r²SCAN run on Ge1 Sb7 Ti4 (space group Pm) finished: plasma frequency = 2.03 eV, rms Fermi velocity = 2.97 ×10⁵ m/s, resistivity times mean free path = 38.4 ×10⁻¹⁶ Ω m², lowest plasma frequency = 0.84 eV, highest plasma frequency = 2.72 eV, resistivity times mean free path along best axis = 22.2 ×10⁻¹⁶ Ω m²
r²SCAN run on Ag9 Ba1 In4 (space group I4/mcm) finished: plasma frequency = 3.96 eV, rms Fermi velocity = 5.30 ×10⁵ m/s, resistivity times mean free path = 18.4 ×10⁻¹⁶ Ω m², lowest plasma frequency = 3.52 eV, highest plasma frequency = 4.71 eV, resistivity times mean free path along best axis = 14.0 ×10⁻¹⁶ Ω m²
r²SCAN run on Ti4Ni3Cu (space group P2) finished: plasma frequency = 2.44 eV, rms Fermi velocity = 1.92 ×10⁵ m/s, resistivity times mean free path = 17.7 ×10⁻¹⁶ Ω m², lowest plasma frequency = 2.14 eV, highest plasma frequency = 2.74 eV, resistivity times mean free path along best axis = 14.3 ×10⁻¹⁶ Ω m²
r²SCAN run on Hf1 Ru1 Sc1 (space group Amm2) finished: plasma frequency = 3.84 eV, rms Fermi velocity = 4.24 ×10⁵ m/s, resistivity times mean free path = 14.9 ×10⁻¹⁶ Ω m², lowest plasma frequency = 3.19 eV, highest plasma frequency = 4.33 eV, resistivity times mean free path along best axis = 11.4 ×10⁻¹⁶ Ω m²
r²SCAN run on Ca3 Ge4 Ni4 (space group Immm) finished: plasma frequency = 3.91 eV, rms Fermi velocity = 4.41 ×10⁵ m/s, resistivity times mean free path = 15.1 ×10⁻¹⁶ Ω m², lowest plasma frequency = 2.51 eV, highest plasma frequency = 4.78 eV, resistivity times mean free path along best axis = 10.4 ×10⁻¹⁶ Ω m²
r²SCAN run on In3 Ir2 Mg3 Ni1 (space group P6̄2m) finished: plasma frequency = 4.61 eV, rms Fermi velocity = 5.98 ×10⁵ m/s, resistivity times mean free path = 15.1 ×10⁻¹⁶ Ω m², lowest plasma frequency = 3.70 eV, highest plasma frequency = 5.00 eV, resistivity times mean free path along best axis = 13.8 ×10⁻¹⁶ Ω m²
r²SCAN run on NdB4 (space group P4/mbm) finished: plasma frequency = 2.95 eV, rms Fermi velocity = 6.19 ×10⁵ m/s, resistivity times mean free path = 37.3 ×10⁻¹⁶ Ω m², lowest plasma frequency = 2.65 eV, highest plasma frequency = 3.47 eV, resistivity times mean free path along best axis = 26.4 ×10⁻¹⁶ Ω m²
r²SCAN run on HfTiMnCo (space group P4mm) finished: plasma frequency = 3.20 eV, rms Fermi velocity = 4.59 ×10⁵ m/s, resistivity times mean free path = 23.3 ×10⁻¹⁶ Ω m², lowest plasma frequency = 2.81 eV, highest plasma frequency = 3.38 eV, resistivity times mean free path along best axis = 20.8 ×10⁻¹⁶ Ω m²